Compound & Method & Conduction band offset (MoSe2 relative to PtSe2) [eV] \\
\hline
MoSe2 on PtSe2 & r2SCAN+rVV10 with HSE06 band edges & 0.248 \\